First-principles data

Al5Pt (space group #164), using the NiAl5 cell parameters / r²SCAN (remark: without LO-TO splitting) / highest phonon wavenumber at q = 0 (without LO–TO splitting) 390 cm^-1
Pt6PdTi (space group #12) / EAM (force field) / Hill-averaged shear modulus G_H 55.99 GPa / Hill Young's modulus E_H 156.6 GPa / Poisson's ratio (Hill) 0.398 / longitudinal sound velocity v_l (polycrystalline) 4.270 km/s / aggregate shear-wave velocity V_S 1.758 km/s / θ_D from the mean sound velocity 239.2 K
Sc4Te5S (space group C2/m), holes / r2SCAN with spin–orbit coupling (remark: The undoped crystal's own electrons and holes change the coefficient by 10 μV/K or more up to 10²¹ per cm³ at 300 K, up to 10²¹ at 600 K and up to 10²¹ at 900 K, and the second set's often at heavier doping and lower temperature too. Those values, of which some even have their sign reversed, hang on the overlap, and on giving electrons and holes the same relaxation time. r2SCAN can close a real gap) / Seebeck coefficient at 900 K and a carrier concentration of 1e+21 cm⁻³ 15 uV/K
FeYB14 (space group #74) / r²SCAN / shear modulus 193 GPa / Young's modulus (Y) 446 GPa / Poisson's ratio ν 0.15 / volumetric mass density 3.86 g/cm³ / bulk modulus (K) 214 GPa / universal elastic anisotropy (A_U) 0.06